Calculated properties

ScPt2Si [Cmcm] by r²SCAN+rVV10 -> W_adh with MgO(001) (DFT, r²SCAN+rVV10) 1.04 J/m2